| compound | symmetry | case | functional | remark | result | expt. |
|---|---|---|---|---|---|---|
| PtTe2 | P6_3mc, #186 | - | r2SCAN+rVV10 | - | interband ε2 at 0.5 eV 10; interband ε2 at 0.75 eV 22; interband ε2 at 1 eV 28; interband ε2 at 1.25 eV 25; interband ε2 at 1.5 eV 32; interband ε2 at 2 eV 23 | - |
| Sc2AsS | I4_1/amd, #141 | - | r²SCAN | - | net spin moment 0.00 μB/atom | - |
| Al5Mo | P6_322, #182 | - | r²SCAN | - | E_form -0.27 eV/atom | - |
| amorphous aluminum silicon zirconium boron oxynitride (Si/(Al+Si+Zr+B) = 0.38, Zr/(Al+Si+Zr+B) = 0.1, B/(Al+Si+Zr+B) = 0.09, N/(N+O) = 0.16) | - | - | r2SCAN+rVV10 | a learned potential made the glass; this method failed its lab check; its conductivities tend to be low | Allen–Feldman thermal conductivity κAF at T = 100 K 0.437 W/(m K); Allen–Feldman thermal conductivity κAF at T = 150 K 0.650 W/(m K); Allen–Feldman thermal conductivity κAF at T = 200 K 0.808 W/(m K); Allen–Feldman thermal conductivity κAF at T = 250 K 0.924 W/(m K); Allen–Feldman thermal conductivity κAF at T = 400 K 1.12 W/(m K); Allen–Feldman thermal conductivity κAF at T = 500 K 1.19 W/(m K) | - |
| gamma-Sr2GeSe4 | - | - | r2SCAN+rVV10 | - | ΔE_hull 0.0 meV/atom; cohesive energy of the solid 4.19 eV/atom; density 4.66 g/cm³ | density 4.66 g/cm³ (orthorhombic, calculated from lattice parameters) |
| Sr2BN2Cl | Pnma, #62 | - | r²SCAN | - | r2SCAN band gap without spin-orbit coupling 3.22 eV | - |
| PbSi3CGe3 | Pmm2, #25 | +2.4% (100) biaxial strain | r²SCAN | - | lowest optical phonon frequency at Γ (imaginary shown as negative) 79.10 cm⁻¹ | - |
| PtIrSc2 | P4/mmm, #123 | - | r²SCAN | - | D(EF) with spin-orbit interaction 0.38 per eV per atom; SOC-corrected cohesive energy 6.07 eV/atom | - |
| BaNiTeO6 | P312 | at 600 K | r2SCAN+U | - | phonon thermal conductivity 4.3 W/(m K); monoisotopic lattice thermal conductivity 4.3 W/(m K); polycrystalline lattice thermal conductivity (100 nm grain size) 3.5 W/(m K); lattice thermal diffusivity (D_lat) 1.6 mm²/s; isochoric heat capacity Cv 2.64 MJ/(m³ K); heat-capacity-weighted anharmonic phonon linewidth as a percentage of frequency 1.8 | - |
| In7Te10 | R32, #155 | holes | HSE | - | maximum S²σ/τ at 300 K 6.6 ×10¹⁰ W/(m K² s); maximum S²σ/τ at 600 K 6.0 ×10¹⁰ W/(m K² s); maximum S²σ/τ at 900 K 5.7 ×10¹⁰ W/(m K² s) | - |
| Ti3Se4 | Cmm2, #35 | (130) slab | r²SCAN | perhaps lowered by a distortion | surface energy per unit area 0.52 J m⁻² | - |
| Cs2Pb3PoC2O6F2 | R3m, #160 | - | PBE0 | - | E_form -1.61 eV/atom | - |
| delafossite ScCuO2 | R-3m, #166 | - | r²SCAN | - | mean longitudinal optical phonon energy 68 meV | - |
| SbOF3 | P4_2/mnm, #136 | - | r2SCAN+rVV10 | - | mn* parallel to the (001) plane 0.96 m_e; electron effective mass me* along the c direction 0.37 m_e | - |
| trigonal Se(10-10) deposited on α-BiNbO4(110) | - | - | r2SCAN+rVV10 | - | W_sep 0.296 J m⁻²; shortest interfacial contact distance 2.51 angstrom; interface dipole Δ 0.275 eV | - |
| PbPu3H | Pm-3m, #221 | - | r²SCAN | - | g(EF) 2.42 per eV per atom | - |
| ZrHfO4 | Pc, #7 | (Al_Hf–Sc_Hf) defect complex, alloy with ordered site occupancy | HSE | the host may rearrange around Al_Hf–Sc_Hf(+1) | net spin magnetic moment ms at defect charge +1 1 μ_B | - |
| Y4ZnN3 | P63/mmc | - | r²SCAN | - | interband ε2 at 3 eV 6.4; interband ε2 at 5 eV 4.4 | - |
| Y5Ca | P-62m, #189 | - | r²SCAN | - | mean Bader atomic volume of calcium 17.9 Å³; mean Bader atomic volume of yttrium 37.5 Å³ | - |
| ZnNi2IrSc2Hf2 | R3m, #160 | periodic 4/4 multilayer | r²SCAN | - | cell volume per atom 16.7 Å³ per atom | - |
| CaMgCu4 | F-43m | - | r²SCAN | - | mean Bader atomic volume of calcium 12.8 Å³; mean Bader atomic volume of magnesium 7.1 Å³; mean Bader atomic volume of copper 18.2 Å³ | - |
| PdSi/Si(111) interface, with interfacial As | - | - | r2SCAN with HSE06 band edges | this method failed its lab check | n-SBH 0.70 eV; p-SBH 0.42 eV | - |
| ScHf2Zr3N6 | C2/m | - | r²SCAN | - | cell volume per atom 11.8 Å³ per atom | - |
| Pu2TlCl6 | C2/m, #12 | - | r2SCAN+U | - | Pu local moment 5.12 μ_B | - |
| Ti3Hf2GeO12 | Cmm2, #35 | - | HSE | - | calculated minimum direct energy gap 3.77 eV | - |
| BiAg2Sr2As | P-6m2, #187 | - | r2SCAN+rVV10 | - | second-order elastic constant C11 112 GPa; second-order elastic constant C12 49.4 GPa; second-order elastic constant C13 22.0 GPa; second-order elastic constant C33 58.6 GPa; second-order elastic constant C44 25.5 GPa | - |
| Hf2TaZr | Fm-3m, #225 | - | HSE | - | density of electronic states g(E) within roughly 0.2 eV on either side of the Fermi level 1.599 states/eV per atom; mean Fermi velocity ⟨vF⟩ 3.369 10⁵ m/s | - |
| MoUCa2O6 | R3, #146 | - | r2SCAN+U | - | size of the spin moment per uranium atom with spin-orbit interaction included 0.92 μ_B; size of the spin moment per molybdenum atom with spin-orbit interaction included 1.73 μ_B; net spin moment μS from a spin-orbit calculation 3.94 μB per formula unit | - |
| pyrite-type RhSe2 | Pa-3 | - | AM05 | - | lattice parameter along the a axis 5.984 angstrom | a = 6.002 Å (pyrite, 66.7 at.% Se, X-ray powder diffraction) |
| ZnMg3O4 | Pm-3m, #221 | - | r²SCAN | - | electron DOS effective mass 0.30 m_e; 300 K effective density of conduction-band states NC 4.2e+18 cm⁻³; energy offset of the second conduction band from the first 3.91 eV; effective mass of a hole (m*h) 0.92 m_e; valence-band density-of-states effective mass 6.5 m_e; valence-band effective DOS at 300 K 4.2e+20 cm⁻³ | - |
| AuMg2Sc | P4mm, #99 | - | r²SCAN | - | cell volume per atom 20.5 Å³ per atom | - |
| CdCl2-type CoCl2 | R-3m | at 600 K | r2SCAN+U+rVV10 | - | median mean free path of heat carriers 8.1 nm; median vg of heat-carrying phonons 2.7 km s⁻¹; median τ of heat-carrying phonons 2.6 ps | - |